Calculated properties

Experiment gives BaFe12O19 (P63/mmc) a density of 5.295 g/cm³ (M-type). BaFe12O19 (P63/mmc) was studied in r²SCAN+U, where its energy above hull equals 0.0 meV/atom and its density equals 5.26 g/cm³.

Within DFT-r2SCAN, Ir1 Nd3 O7 (Pm) (remark: 4f levels left out) is found to have an energy above hull of 10 meV/atom, a density of 7.90 g/cm³, a net moment without 4f moments of 0.00 μB per formula unit and a formation energy with spin-orbit coupling of -2.804 eV/atom.

Within r²SCAN+U, delafossite AgCoO2 (R-3m) is found to have an energy above hull of 0.0 meV/atom and a density of 7.57 g/cm³.

Within DFT-r2SCAN, Ba2 F6 O1 Rh1 (Cc) is found to have an energy above hull of 3 meV/atom, a cohesive energy of 4.89 eV/atom and a density of 5.48 g/cm³.